{"compound": "Ag1 Ba1 Br5 Cu1", "space_group": "C2/c, No. 15", "method": "r²SCAN+rVV10", "total spin moment [μB/formula unit]": 0.00}
{"compound": "B3 Cu1 I2 Li1 N3", "space_group": "P2, No. 3", "method": "r²SCAN+rVV10", "total spin moment [μB/formula unit]": 0.00}
{"compound": "B2 S1 Se1", "space_group": "P6₃mc, No. 186", "method": "DFT (r2SCAN)", "total spin moment [μB/formula unit]": 0.00}
{"compound": "Au1 Na3 Se2", "space_group": "R3̄c, No. 167", "method": "r²SCAN+rVV10", "total spin moment [μB/formula unit]": 0.00}
{"compound": "La1 Nb3 O8", "space_group": "Pmma, No. 51", "method": "DFT (r2SCAN)", "total spin moment [μB/formula unit]": 0.00}
{"compound": "In1 Ni3 Pd3 Sn1", "space_group": "Pmm2, No. 25", "method": "LAK", "remark": "another spin order may be lower", "total spin moment [μB/formula unit]": 2.32}
{"compound": "Co1 Cr1 O4", "space_group": "Cmcm, No. 63", "method": "DFT (r2SCAN)", "remark": "other calculations of this phase find no net moment", "total spin moment [μB/formula unit]": 3.0}
{"compound": "Ge1 Sc4 Se3", "space_group": "I4/mmm, No. 139", "method": "r²SCAN+rVV10", "total spin moment [μB/formula unit]": 0.00}
{"compound": "Mn5 Rb1 S8", "space_group": "P1, No. 1", "method": "DFT (r2SCAN)", "total spin moment [μB/formula unit]": 4.00}
{"compound": "Au6 Ga1 In17 Ni3", "space_group": "P31m, No. 157", "method": "DFT (r2SCAN)", "total spin moment [μB/formula unit]": 0.00}
{"compound": "Mg3 O9 Ta2 Zn1", "space_group": "P3c1, No. 158", "method": "r²SCAN+rVV10", "total spin moment [μB/formula unit]": 0.00}
{"compound": "Bi1 Ni2 O6 P1", "space_group": "Cmcm, No. 63", "method": "r²SCAN+U", "total spin moment [μB/formula unit]": 0.00}
{"compound": "Ir2 Sb1 Sn1", "space_group": "Pmc2₁, No. 26", "method": "DFT (r2SCAN)", "total spin moment [μB/formula unit]": 0.00}
{"compound": "Rb2NbVCl6", "space_group": "P-3m1", "method": "r²SCAN+U+rVV10", "total spin moment [μB/formula unit]": 0.00}
{"compound": "Ba1 S4 Sn3", "space_group": "R3, No. 146", "method": "r²SCAN+rVV10", "total spin moment [μB/formula unit]": 0.00}
{"compound": "La4SnSbN", "space_group": "Cmcm", "method": "r²SCAN+rVV10", "total spin moment [μB/formula unit]": 1.3}
{"compound": "Co1 H8 Ni3", "space_group": "Pm3̄m, No. 221", "method": "DFT (PBEsol)", "total spin moment [μB/formula unit]": 0.00}
{"compound": "Au1 Gd1 Si1", "space_group": "P6₃/mmc, No. 194", "method": "DFT (r2SCAN)", "total spin moment [μB/formula unit]": 7.25}
{"compound": "MgBeGeB5", "space_group": "Cmce", "method": "DFT (r2SCAN)", "total spin moment [μB/formula unit]": 0.00}
{"compound": "Cs3 H3 O6 P2", "space_group": "Cm, No. 8", "method": "DFT (r2SCAN)", "total spin moment [μB/formula unit]": 0.00}
{"compound": "Ni2 O7 P1 Ta1", "space_group": "Cm, No. 8", "method": "OFR2", "remark": "not the ground state", "total spin moment [μB/formula unit]": 4.00}
{"compound": "L12-ordered Fe₃Pt", "method": "LDA (VWN)", "total spin moment [μB/formula unit]": 7.50}
{"compound": "Co4 Ni1", "space_group": "I4/m, No. 87", "method": "PBEsol+SOC", "total spin moment [μB/formula unit]": 7.04}
{"compound": "Al1 In1 Mn2", "space_group": "P4/mmm, No. 123", "method": "DFT (r2SCAN)", "remark": "another spin order may be lower", "total spin moment [μB/formula unit]": 6.85}
{"compound": "Mg2NiTa2O8", "space_group": "C2/c", "method": "r²SCAN+U", "total spin moment [μB/formula unit]": 2.00}
{"compound": "Y3Au7Si4", "space_group": "Immm", "method": "DFT (r2SCAN)", "total spin moment [μB/formula unit]": 0.00}
{"compound": "antiperovskite MgCo3C", "space_group": "Pm-3m", "method": "DFT (r2SCAN)", "total spin moment [μB/formula unit]": 0.00}
{"compound": "Ba2 Sb1 Te4 Tl1", "space_group": "C2/m, No. 12", "method": "r²SCAN+rVV10", "total spin moment [μB/formula unit]": 0.00}
{"compound": "Ba2 Cu1 O6 W1", "space_group": "I4/mmm, No. 139", "method": "r²SCAN+U", "total spin moment [μB/formula unit]": 0.00}
{"compound": "Ce5 N6 Pa1", "space_group": "C2/m, No. 12", "method": "DFT (r2SCAN)", "total spin moment [μB/formula unit]": 0.00}
{"compound": "O6 Po1 Ti2", "space_group": "C2/c, No. 15", "method": "hybrid DFT (HSE06)", "total spin moment [μB/formula unit]": 0.00}
{"compound": "Gd1 La1 Ru4 Si4", "space_group": "Cmmm, No. 65", "method": "revPBE", "remark": "another spin order may be lower", "total spin moment [μB/formula unit]": 7.17}